Simulation summary

Calculations on YP in Cmcm with r2SCAN meta-GGA yield a cell volume of 179.9 Å³ and a number of formula units Z of 4. Calculations on KMgAs in P4/nmm with HSE06 hybrid DFT yield a unit cell volume of 161.6 Å³, a number of formula units Z of 2 and a volume per atom of 26.93 Å³. Calculations on Fr$_{2}$GeAs$_{2}$ in Ibam with r2SCAN meta-GGA yield a volume of the unit cell (Z = 4) of 781.7 Å³. With GGA-PBE, we obtain for La$_{3}$Ru$_{8}$B$_{6}$ in Fmmm a conventional cell volume of 963.5 Å³ and a number of formula units Z of 4. With SevenNet-0 (machine-learned potential), we obtain for Sn6Ge8Si3C3 in Pm a unit cell volume of 442.7 Å³ and a number of formula units Z of 1. With BLYP, we obtain for rock salt YN in Fm$\bar{3}$m a cell volume V (Z = 4) of 121.7 Å³. With r2SCAN meta-GGA, we obtain for Cs$_{4}$KVWO$_{4}$F$_{8}$ in Pmm2 a unit cell volume (Z = 1) of 373.7 Å³. With PET-OMAD-S (machine-learned potential), we obtain for TaSi$_{6}$CGe$_{6}$ in Cm a cell volume V of 549.1 Å³, a number of formula units Z of 2 and a volume per atom of 19.61 Å³. Calculations on CaAl$_{2}$Te$_{4}$ in I422 with GGA-PBEsol yield a unit-cell volume (14 atoms) of 423.3 Å³. With GGA-PBE, we obtain for LuPt in Pm$\bar{3}$m a cell volume (Z = 1) of 40.42 Å³. With r2SCAN meta-GGA, we obtain for TiVC$_{2}$ in R$\bar{3}$m a conventional cell volume (hexagonal axes) of 114.0 Å³, a number of atoms in the cell of 12 and a volume per atom of 9.496 Å³. Calculations on GaAl$_{7}$N$_{8}$ in Cm with HSE06 hybrid DFT yield a unit cell volume (32 atoms) of 336.0 Å³ and a volume per atom of 10.50 Å³. With HSE06+D3(BJ), we obtain for monoclinic Nb4C2SeSTe2 in Cm a unit-cell volume of 333.9 Å³ and a number of formula units Z of 2. Calculations on CaEuAsCl in R3m with r²SCAN+rVV10 yield a unit cell volume (hexagonal axes) of 324.6 Å³ and a number of atoms in the cell of 12. Calculations on KHgCd in Pmna with r2SCAN meta-GGA yield a unit cell volume (12 atoms) of 376.8 Å³. With GGA-PBEsol, we obtain for Ba$_{2}$GaBi$_{2}$ in Cmc2$_{1}$ a unit cell volume of 779.8 Å³, a number of atoms in the cell of 20 and a volume per atom of 38.99 Å³. With SCAN, we obtain for MgCdS$_{2}$ in P4/mmm a volume of the conventional unit cell of 76.18 Å³ and a number of formula units Z of 1. With OFR2, we obtain for Sc4GaN5 in Immm a volume of the conventional unit cell of 219.2 Å³ and a number of formula units Z of 2. Calculations on MgSnSbAs in Cc with HSE06 hybrid DFT yield a unit cell volume (16 atoms) of 494.1 Å³. Calculations on Zr$_{2}$Ti$_{2}$PbSb in I4mm with r²SCAN+SOC yield a unit-cell volume (Z = 2) of 252.5 Å³. Calculations on Pt$_{3}$Al in R$\bar{3}$m with HSE06 hybrid DFT yield a unit cell volume (hexagonal axes, Z = 3) of 175.1 Å³. Calculations on MgVSi$_{2}$O$_{6}$ in C2/c with r2SCAN meta-GGA yield a unit cell volume of 411.2 Å³, a number of atoms in the cell of 40 and a volume per atom of 10.28 Å³. Calculations on Mn$_{3}$Si in Fm$\bar{3}$m with r²SCAN+rVV10 yield a volume of the conventional unit cell (Z = 4) of 192.9 Å³ and a volume per atom of 12.06 Å³. With r²SCAN+rVV10, we obtain for Al$_{2}$BiSb in Pna2$_{1}$ a cell volume (16 atoms) of 487.2 Å³ and a volume per atom of 30.45 Å³. With SevenNet-l3i5 (machine-learned potential), we obtain for LaPtSbO$_{6}$ in P312 a volume of the conventional unit cell of 129.2 Å³ and a number of formula units Z of 1. With GGA-PBEsol, we obtain for Bi2VSbO8 in I-4 a unit cell volume (Z = 2) of 314.5 Å³. With GGA-PBE, we obtain for Tm3Co2Si3 in Cmcm a volume of the conventional unit cell (Z = 4) of 559.4 Å³. Calculations on HfCrB2 in Amm2 with r2SCAN meta-GGA yield a unit cell volume (Z = 2) of 83.92 Å³ and a volume per atom of 10.49 Å³. With r2SCAN meta-GGA, we obtain for Ca$_{4}$CuNi$_{3}$Si$_{8}$ in C2/m a cell volume (32 atoms) of 558.8 Å³. Calculations on Cd$_{4}$Zn$_{4}$STe$_{7}$ in Cm with GGA-PBE yield a volume of the unit cell (32 atoms) of 1005 Å³. Calculations on KSc$_{3}$Bi$_{2}$Te$_{2}$ in R$\bar{3}$m with GGA-PBEsol yield a cell volume V (hexagonal axes, Z = 3) of 692.4 Å³. Calculations on BaTiO3 in Amm2 with GGA-PBE yield a unit cell volume of 137.1 Å³ and a number of atoms in the cell of 10.